We ran r2SCAN meta-GGA on CmSi₂ in I4₁/amd and found that its unit cell volume (12 atoms) is 232.7 Å³.

We ran PET-OMAD-S (machine-learned potential) on Sn₃CGe₂ in P4̄m2 and found that its cell volume (Z = 2) is 284.9 Å³ and its volume per atom is 23.74 Å³.

We ran PET-OMat-S (machine-learned potential) on AlLa₆Sb in P4/mmm and found that its unit cell volume (8 atoms) is 249.5 Å³.

We ran HSE06 hybrid DFT on Pt₇Ta₆ in R3̄m and found that its unit cell volume (hexagonal axes) is 641.7 Å³ and its number of formula units Z is 3.

When Sc₄O₄I₃Br in Cm is calculated with HSE06+D3(BJ), the unit cell volume is 497.8 Å³, the number of formula units Z is 2 and the volume per atom is 20.74 Å³.

We ran r2SCAN meta-GGA on GaIn₄Mg in Pmmm and found that its unit cell volume is 143.8 Å³ and its number of atoms in the cell is 6.

When CuRu₃Hf₄Sb₄ in P4̄3m is calculated with r2SCAN meta-GGA, the cell volume V is 244.2 Å³ and the number of formula units Z is 1.

We ran r2SCAN meta-GGA on antifluorite dipotassium oxide and found that its conventional cell volume is 257.9 Å³ and its number of formula units Z is 4.